half-Heusler BiPtSc | r2SCAN+rVV10 | unit cell volume (Z = 4): 269.8 Å³
HgCd₃Te₄ (space group R3m) | HSE06 hybrid DFT | volume of the conventional unit cell (hexagonal axes): 848.1 Å³ | number of formula units Z: 3
CdV3O7 (space group Pnma) | r2SCAN+U | unit-cell volume (Z = 4): 562.8 Å³ | volume per atom: 12.79 Å³
BaGeC (space group Cmcm) | r2SCAN meta-GGA | volume of the conventional unit cell (Z = 16): 1189 Å³
BiRh₂Y₂ (space group P4/mbm) | r2SCAN meta-GGA | volume of the conventional unit cell (Z = 2): 215.5 Å³ | volume per atom: 21.55 Å³
CdP₂ (space group P3̄m1) | rVV10 | unit cell volume (Z = 1): 69.46 Å³ | volume per atom: 23.15 Å³
InI (space group Pm-3m) | DFT-LDA | unit cell volume (Z = 1): 65.96 Å³
Pd₁₈Ta₂Cd₃Li (space group I4mm) | GGA-PBEsol | volume of the unit cell (48 atoms): 725.3 Å³ | volume per atom: 15.11 Å³
HfCaNa₂O₄ (space group C2) | r2SCAN meta-GGA | cell volume V (16 atoms): 202.9 Å³ | volume per atom: 12.68 Å³
rock salt YSb | r2SCAN meta-GGA | unit cell volume (8 atoms): 239.7 Å³ | volume per atom: 29.96 Å³
LaRbKCsI₆ (space group R3) | mBEEF | unit cell volume (hexagonal axes, 30 atoms): 1677 Å³
Ga₂Pd₂La (space group P4/nmm) | r2SCAN meta-GGA | unit-cell volume (10 atoms): 196.1 Å³